First-principles data

DFT-r2SCAN predicts that an Ir/AlGaAs₂(001) Schottky contact has an interface energy of 0.812 J/m². DFT-r2SCAN gives a ZrW₂/ZnO(0001̄) Schottky contact an interface energy of -3.69 J/m². DFT-r2SCAN gives a TaSi₂/Si(001) Schottky contact, with segregated H an interface energy of 1.59 J/m². DFT-r2SCAN gives a Dy/4H-SiC(0001) Schottky contact an interface energy of 0.86 J/m².